Computed values

With MACE-MPA-0 (machine-learned potential), we obtain for hexagonal Y3NiPd2Al3 [P-6] a volume of the unit cell of 178.3 Å³ and a number of formula units Z of 1. Calculations on rhombohedral PtRhTe3 [R-3m] with r²SCAN+rVV10 yield a unit-cell volume (hexagonal axes) of 706.8 Å³ and a number of atoms in the cell of 30. Calculations on KLi9Ba17Sc9Si18 [Pmm2] with r²SCAN+rVV10 yield a unit cell volume (Z = 1) of 1502 Å³ and a volume per atom of 27.81 Å³. Calculations on zinc blende Si0.5Sn0.5 with DFT-PBEsol yield a unit cell volume (8 atoms) of 215.6 Å³. With AM05, we obtain for tetragonal ordered ZnSn0.5Ge0.5P2 [I-4] a volume of the unit cell (16 atoms) of 341.0 Å³. Calculations on NiO2 [I41/amd] with rev-vdW-DF2 yield a cell volume V (Z = 4) of 121.8 Å³. With DFT-PBEsol, we obtain for α-germanium nitride a cell volume V of 349.1 Å³, a number of atoms in the cell of 28 and a volume per atom of 12.47 Å³. With HSE06+D3, we obtain for VW7S16 [P-6m2] a cell volume V (24 atoms) of 397.7 Å³ and a volume per atom of 16.57 Å³. With DFT (r2SCAN), we obtain for W2GaC [P63/mmc] a cell volume (Z = 2) of 105.9 Å³. Calculations on WMo2Ge2Si4 [C2/m] with PET-MAD-S 1.6 (machine-learned potential) yield a cell volume (Z = 2) of 249.5 Å³. With r²SCAN+rVV10, we obtain for rhombohedral VHTe2 [R3m] a volume of the unit cell (hexagonal axes) of 225.4 Å³ and a number of atoms in the cell of 12. With DFT-PBEsol, we obtain for orthorhombic ordered Hf0.25Zr0.25Ti0.5N [Pmm2] a volume of the unit cell (8 atoms) of 83.74 Å³. Calculations on monoclinic BaMnAsCl [Cm] with vdW-DF-C09 yield a unit-cell volume of 221.5 Å³, a number of formula units Z of 2 and a volume per atom of 27.69 Å³. Calculations on orthorhombic cobalt hydroxide fluoride with r²SCAN+rVV10 yield a unit cell volume (16 atoms) of 146.7 Å³. Calculations on tetragonal TaZnGe2 [P4/mmm] with PET-OMAD-S (machine-learned potential) yield a volume of the unit cell (4 atoms) of 64.38 Å³. Calculations on AuVS2 [R-3m] with DFT (r2SCAN) yield a cell volume V (hexagonal axes, Z = 3) of 204.9 Å³. With DFT-PBEsol, we obtain for Bi2P2Se3 [R-3m] a cell volume (hexagonal axes, 21 atoms) of 481.2 Å³. Calculations on tetragonal Ti2In3 [P4/m] with MACE-MPA-0 (machine-learned potential) yield a volume of the unit cell of 199.1 Å³ and a number of atoms in the cell of 10. With HSEsol, we obtain for Ca2TmAgTe4 [Cmmm] a conventional cell volume of 472.3 Å³ and a number of atoms in the cell of 16. Calculations on C15 ScCo2 with PET-OMat (a learned potential that was trained on PBE), at its own relaxed structure and not DFT's yield a conventional cell volume (Z = 8) of 326.6 Å³. Calculations on tetragonal PdPb9 [I4/m] with DFT (r2SCAN) yield a unit-cell volume (Z = 4) of 1206 Å³. Calculations on orthorhombic Ni3Au3Ag2 [Fmm2] with MACE-MPA-0 (machine-learned potential) yield a conventional cell volume of 493.7 Å³ and a number of atoms in the cell of 32. Calculations on orthorhombic Cs2Li4BiSb [Pmm2] with r²SCAN+rVV10 yield a unit-cell volume of 256.9 Å³ and a number of formula units Z of 1. Calculations on tetragonal ordered Cd0.25Zn0.75S [P-4m2] with DFT (LDA) yield a cell volume (8 atoms) of 158.3 Å³ and a volume per atom of 19.79 Å³. Calculations on monoclinic Ca2LaYGa4Si4 [C2/m] with HISS yield a unit cell volume of 515.3 Å³, a number of atoms in the cell of 24 and a volume per atom of 21.47 Å³. Calculations on trigonal ScZrMo2C4 [P-3m1] with DFT-PBEsol yield a unit cell volume (8 atoms) of 88.16 Å³ and a volume per atom of 11.02 Å³. With r²SCAN+rVV10, we obtain for PbNiO3 [Pnma] a unit cell volume (20 atoms) of 220.6 Å³. Calculations on orthorhombic SrAuP [Immm] with DFT (r2SCAN) yield a volume of the conventional unit cell of 278.2 Å³ and a number of formula units Z of 4. With DFT-PBE, we obtain for marcasite-type ruthenium diarsenide a cell volume of 103.0 Å³ and a number of formula units Z of 2. Calculations on PdAlF6 [P-1] with DFT (r2SCAN) yield a conventional cell volume of 91.84 Å³ and a number of formula units Z of 1. With rigid-ion Morse (force field), we obtain for TiGe2O6 [C222] a conventional cell volume (18 atoms) of 320.0 Å³. With DFT (r2SCAN), we obtain for tetragonal Mo4CuGa [I422] a cell volume V of 178.3 Å³, a number of formula units Z of 2 and a volume per atom of 14.86 Å³.